| formula | space group | system | method | remark | result | measured |
|---|---|---|---|---|---|---|
| BaCaF<sub>2</sub>Br<sub>2</sub> | P4mm | - | DFT (PBEsol) | - | enthalpy of formation -3.12 eV/atom | - |
| ZnMnO(AsO<sub>4</sub>) | Pnma | - | r²SCAN+U | - | calculated smallest valence-to-conduction band separation at the same k-point 1.35 eV | - |
| PrCu4Al | Cmmm | - | r2SCAN meta-GGA | - | bulk modulus B<sub>0</sub> 109 GPa | - |
| trigonal Sc<sub>2</sub>C(0001) on hexagonal SrCuAs(0001) | - | - | r²SCAN+rVV10 with HSE06 band edges | this method failed a lab check: a barrier's change between two metals on one substrate | electron barrier height 0.774 eV; hole barrier height -0.250 eV | - |
| Mg<sub>6</sub>Sn<sub>2</sub>Si | Immm | hole carriers | r²SCAN with spin–orbit coupling | The undoped crystal's own electrons and holes change the coefficient by 10 μV/K or more up to 10¹⁸ per cm³ at 300 K, up to 10¹⁹ at 600 K and up to 10²⁰ at 900 K, and the second set's often at heavier doping and lower temperature too. Those values, of which some even have their sign reversed, hang on the gap, and on giving electrons and holes the same relaxation time. r2SCAN usually makes a gap too narrow. HSE06 gives these bands a gap of 0.26 eV | maximum PF/τ at room temperature 10 ×10¹⁰ W/(m K² s); maximum PF/τ at 600 K 32 ×10¹⁰ W/(m K² s); maximum PF/τ at 900 K 59 ×10¹⁰ W/(m K² s) | - |
| Ba<sub>3</sub>Pd<sub>2</sub>Sb<sub>4</sub> | C2/m | - | r²SCAN+rVV10 | - | density of states at the Fermi level with spin-orbit coupling 0.36 per eV per atom | - |
| BaIn<sub>2</sub>Ga<sub>2</sub> | I4/mmm | - | r2SCAN meta-GGA | - | single-crystal elastic constant C11 58.8 GPa; single-crystal elastic constant C12 38.4 GPa; single-crystal elastic constant C13 32.5 GPa; single-crystal elastic constant C33 74.9 GPa; single-crystal elastic constant C44 21.6 GPa; single-crystal elastic constant C66 24.7 GPa | - |
| (10-11)-oriented Ni3Sn-type Ti<sub>3</sub>In surface | - | top layer TiIn, then 2 Ti | r2SCAN meta-GGA | - | work function 4.07 eV | - |
| Ba<sub>2</sub>NiIrIn<sub>4</sub> | Amm2 | - | r2SCAN meta-GGA | - | G-modulus 26.2 GPa; tensile modulus 66.6 GPa; ν 0.27; mass density 7.84 g/cc; bulk modulus 44.1 GPa; universal anisotropy index (5G_V/G<sub>R</sub> + K<sub>V</sub>/K<sub>R</sub> − 6) 0.99 | - |
| BaMn<sub>2</sub>F<sub>6</sub> | P-31m | parallel spin configuration | DFT (PBEsol) | - | net magnetic moment μ 1.11 μB/atom | - |
| PdAlTe2 | P-3m1 | - | r²SCAN+rVV10 | - | exfoliation energy per unit area 15.8 meV/Å² | - |
| Cu<sub>2</sub>In<sub>2</sub>Te<sub>3</sub>S | C2 | antisite In on the Cu sublattice, in the growth environment that most promotes this defect | r²SCAN+rVV10 with HSE06 band edges | further charges may be stable | formation energy for E<sub>F</sub> in the middle of the band gap 0.93 eV | - |
| AuAl4Si | P4/mmm | - | AM05 | - | enthalpy of formation -0.15 eV/atom | - |
| Na<sub>2</sub>Ni<sub>2</sub>TeO<sub>6</sub> | C2/m | - | r2SCAN meta-GGA | - | largest on-site spin moment 1.660 μB | - |
| K<sub>4</sub>Al<sub>3</sub>Si<sub>3</sub>O<sub>12</sub>Cl sodalite | - | - | r2SCAN meta-GGA | - | magnitude of the Al quadrupole coupling constant 1.15 MHz; highest pure quadrupole resonance frequency of aluminum 0.344 MHz; principal component of the electric field gradient at the silicon site 0.20 ×10²¹ V/m²; asymmetry parameter of the electric field gradient at Si 0.00; principal component of the electric field gradient at the oxygen site 6.66 ×10²¹ V/m²; asymmetry parameter of the electric field gradient at O 0.09 | - |
| Mg<sub>3</sub>ZnS<sub>4</sub> | Pmn2<sub>1</sub> | - | HSE06 hybrid DFT | - | calculated smallest valence-to-conduction band separation at the same k-point 4.25 eV | - |
| Sr2Mg2P3 | C2/m | holes | HSE06 with spin–orbit coupling | - | thermopower at 600 K for a doping level of 1e+18 cm⁻³ 588 μV/K; thermopower at 600 K for a doping level of 1e+19 cm⁻³ 390 μV/K; thermopower at 600 K for a doping level of 1e+20 cm⁻³ 198 μV/K; thermopower at 600 K for a doping level of 1e+21 cm⁻³ 28 μV/K | - |
| TmAgSi | P-62m | - | HSE06 hybrid DFT | - | S<sub>undoped</sub>(300 K) -15 μV/K; S<sub>undoped</sub>(600 K) -17 μV/K; S<sub>undoped</sub>(900 K) -12 μV/K | - |
| KCo5S8 | C2/m | - | r2SCAN meta-GGA | - | single-crystal elastic constant C46 11.9 GPa | - |
| TaGa | P2<sub>1</sub>/m | - | r2SCAN meta-GGA | - | length of lattice vector a 3.502 Å; length of lattice vector b 3.735 Å; lattice constant c 5.247 Å; mass density 12.87 g/cc; average distance from each atom to its closest neighbor 2.517 Å; mean bond length at the Ta site for 11-fold coordination 2.885 Å | - |
| C<sub>10</sub>H<sub>8</sub>N<sub>2</sub>O<sub>8</sub> | P2<sub>1</sub>/c | - | r²SCAN+rVV10 | - | mean atomic volume 9.2 Å3/atom | - |
| BaLaZn2Ge2 | P-3m1 | (10-11) surface, ending in half a plane of La over Zn | r2SCAN meta-GGA | - | surface formation energy 0.95 J/m^2 | - |
| orthorhombic PtF<sub>4</sub>(110)/hexagonal MoS<sub>2</sub>(0001) interface, coincidence cell 2 | - | - | r²SCAN+rVV10 with HSE06 band edges | - | hole barrier from PtF<sub>4</sub> into MoS<sub>2</sub> -1.72 eV; electron barrier from MoS<sub>2</sub> into PtF<sub>4</sub> 0.137 eV | - |
| Sr<sub>2</sub>Rh<sub>3</sub>ZnSb<sub>4</sub> | P-4m2 | - | r2SCAN meta-GGA | - | free-carrier plasma energy without interband screening 4.18 eV; minimum unscreened plasma energy over polarizations 2.58 eV; first (lowest) plasmon energy 14.30 eV; plasmonic figure of merit −ε′/ε″ at 633 nm 0.32; total solar absorptance of an opaque surface 45 %; visible light transmittance of a 10 nm film 45 % | - |
| C<sub>6</sub>H<sub>16</sub>Al<sub>2</sub>Cl<sub>4</sub>N<sub>2</sub> | P-1 | - | rev-vdW-DF2 | - | mean atomic volume 11.3 Å3/atom | - |
| MgHgZn<sub>2</sub>S<sub>4</sub> | I-42m | antisite Zn on the Mg sublattice | HSE06 hybrid DFT | further charges may be stable | E(2+/0) - E<sub>VBM</sub> 0.14 eV; E<sub>CBM</sub> - E(2+/0) 2.54 eV | - |
| cubic SrTiO<sub>3</sub>(100) on cubic ZnTe(100) | - | - | r²SCAN+rVV10 | - | work of separation 0.764 J/m^2; shortest film–substrate distance 1.93 Å; interfacial dipole energy -2.71 eV | - |
| CaZnF<sub>4</sub> | I4<sub>1</sub>/amd | - | r2SCAN meta-GGA | - | ε<sub>∞</sub> 2.10; ionic dielectric constant 5.43; n 1.45; refractive index anisotropy (Δn) 0.037; reflectance in the transparent region below the gap 0.034; electronic polarisability 5.63 Å³ per formula unit | CaZnF4 (I41/a): refractive index 1.455 (at 589 nm, along c) |
| monoclinic KLuW<sub>2</sub>O<sub>8</sub> | - | - | r2SCAN meta-GGA | - | single-crystal elastic constant C44 63.3 GPa; single-crystal elastic constant C55 64.8 GPa; single-crystal elastic constant C66 16.2 GPa; single-crystal elastic constant C15 -7.5 GPa; single-crystal elastic constant C25 11.0 GPa; single-crystal elastic constant C35 18.3 GPa | - |
| ZnIn<sub>2</sub>SnAs<sub>4</sub> | I-42m | conduction electrons | HSE06 with spin–orbit coupling | - | maximum PF/τ at room temperature 0.72 ×10¹⁰ W/(m K² s); maximum PF/τ at 600 K 2.0 ×10¹⁰ W/(m K² s); maximum PF/τ at 900 K 4.8 ×10¹⁰ W/(m K² s) | - |
| TiNiGa | P-62m | - | DFT (PBEsol) | - | mass density 7.27 g/cc; energy relative to the most stable decomposition products -35 meV/atom; total density of states (TDOS) at E<sub>F</sub> 0.69 per eV per atom | - |
| SrCaCdAs<sub>2</sub> | Cmc2<sub>1</sub> | - | r²SCAN+rVV10 | - | magnitude of the Ca quadrupole coupling constant 1.25 MHz; highest pure quadrupole resonance frequency of calcium 0.267 MHz; principal component of the electric field gradient at the cadmium site 6.36 ×10²¹ V/m²; asymmetry parameter of the electric field gradient at Cd 0.45 | - |